DFT results

r²SCAN+rVV10 with HSE06 band edges run on NbS3 [P21/c], N on S's site, site 4e at 0.13 0.07 0.92, in the growth that favours it most finished: formation energy with Fermi level in mid gap = 1.93 eV
r2SCAN meta-GGA run on orthorhombic CuNiTi [Pnma, #62] finished: resistivity times mean free path along worst axis = 23.6 ×10⁻¹⁶ Ω m²
r²SCAN+rVV10 shifted to the HSE06 gap run on triclinic C12H11FO4S [P-1, #2] finished: refractive index at 589 nm (at 47° from b) = 1.57, refractive index at 589 nm (at 27° from c) = 1.78, refractive index at 589 nm (at 24° from a) = 1.87
SevenNet-l3i5 (machine-learned potential) run on orthorhombic CdCaBaO3 [Cmcm, #63] finished: formation energy = -2.00 eV per atom